Computed values

| compound | space group | method | energy above hull [meV/atom] | cohesive energy [eV/atom] | states at Fermi level [per eV per atom] | unenhanced Sommerfeld coefficient [mJ/(mol K²)] | density [g/cm³] | formation energy with spin-orbit coupling [eV/atom] |
|---|---|---|---|---|---|---|---|---|
| Zn2Au2Ba | P4/nmm | r2SCAN | 14 | 2.91 | 0.39 | 4.65 | 9.69 | -0.551 |